Simulation summary

formula  symmetry  case  theory  result
ErZrSbO5  Pbcn  -  PET-OMat, harmonic, on a structure that the potential relaxed and DFT didn't  upper-to-lower edge frequency ratio of the lowest phonon band gap (machine-learning potential, 1 if no gap) 1; vibrational zero-point energy calculated with a machine learning force field 59.0 meV atom⁻¹; vibrational entropy at 298 K from a machine-learning potential 182.4 J/(mol K)
CaTi2Ga4  I4/mmm  (100) surface, 3.4 Å film  PBEsol+DMFT  Sommerfeld coefficient γ 20.223 mJ/(mol K²)
CoScBC  P4/nmm  -  DFT-r2SCAN  E_above_hull 35 meV atom⁻¹; cohesive energy per atom 6.13 eV/atom; density of states at the Fermi energy 0.43 per eV per atom; γ_band 4.04 mJ/(mol K²); mass per unit volume 4.91 g/cc
NaEr(PO4)F  C2/m  -  DFT-r2SCAN  CV at 50 K 27.2 J/(mol K); CV at 100 K 70.4 J/(mol K); CV at 200 K 119.2 J/(mol K); CV at 298 K 144.8 J/(mol K); CV at 600 K 178.4 J/(mol K); CV at 1000 K 191.2 J/(mol K)
Ti-Co-Au-Al compound Ti4CoAu8Al3  P4/mmm  P = 8 GPa  PBEsol+DMFT  Sommerfeld coefficient γ 76.00 mJ/(mol K²)
Y-Cu-In compound YCuIn  P63/mmc  -  DFT-r2SCAN  E_above_hull 56 meV atom⁻¹; cohesive energy per atom 3.91 eV/atom; density of states at the Fermi energy 0.49 per eV per atom; γ_band 3.45 mJ/(mol K²); mass per unit volume 6.86 g/cc
Cr2Zr2Si2C  C2/m  -  DFT-r2SCAN  E_above_hull 68 meV atom⁻¹; cohesive energy per atom 5.63 eV/atom; density of states at the Fermi energy 0.42 per eV per atom; γ_band 7.00 mJ/(mol K²); mass per unit volume 5.83 g/cc
La6IrAg2  P21/c  -  DFT-r2SCAN  E_above_hull 56 meV atom⁻¹; cohesive energy per atom 4.37 eV/atom; density of states at the Fermi energy 1.05 per eV per atom; γ_band 22.32 mJ/(mol K²); mass per unit volume 6.92 g/cc; ΔEf with SOC -0.309 eV/atom
V-Co compound VCo3  P63/mmc  -  DFT-r2SCAN  E_above_hull 35 meV atom⁻¹; cohesive energy per atom 4.76 eV/atom; density of states at the Fermi energy 0.73 per eV per atom; γ_band 6.88 mJ/(mol K²); mass per unit volume 8.71 g/cc
samarium cobalt germanide Sm3Co2Ge3  Cmcm  -  DFT-r2SCAN  density of states at the Fermi energy 0.33 per eV per atom; γ_band 6.24 mJ/(mol K²); mass per unit volume 8.12 g/cc; total magnetic moment without the 4f contribution 0.00 μB per formula unit
VNi6Si  P4/mmm  -  DFT-r2SCAN  E_above_hull 18 meV atom⁻¹; cohesive energy per atom 4.97 eV/atom; density of states at the Fermi energy 0.57 per eV per atom; γ_band 10.80 mJ/(mol K²); mass per unit volume 8.41 g/cc
LiScS2  R-3m  element: Li  harmonic phonons in HSE06 (as a correction to r²SCAN's)  HSE06 ratio of the top to the bottom of the first phonon gap (1 if gapless) 1; zero-point vibrational energy calculated with HSE06 42.0 meV atom⁻¹; vibrational contribution to the entropy at T = 298 K at the HSE06 level 102.0 J/(mol K); CV (298 K, harmonic, HSE06) 89.6 J/(mol K); mean vibration frequency ⟨ω⟩ of lithium atoms at the HSE06 level 216 1/cm; Li mean force constant ⟨F⟩ from HSE06 20.1 N/m